Q: What does r²SCAN+rVV10 give for KCaBeBr₅ (No. 15)?
A: The electron density-of-states effective mass is 0.43 m_0, the Nc at room temperature is 7.2e+18 per cm³, the energy separation between the two lowest conduction bands is 0.22 eV, the hole effective mass is 3.9 m_0, the density of states effective mass of holes is 5.5 m_0 and the effective valence band density of states (300 K) is 3.2e+20 per cm³.

Task: estimate the r²SCAN+rVV10 result for NaScCl₄ (No. 15).
Answer: electron density-of-states effective mass 6.3 m_0, Nc at room temperature 4e+20 per cm³, energy separation between the two lowest conduction bands 0.00 eV, hole effective mass 2.6 m_0, density of states effective mass of holes 3.4 m_0 and effective valence band density of states (300 K) 1.6e+20 per cm³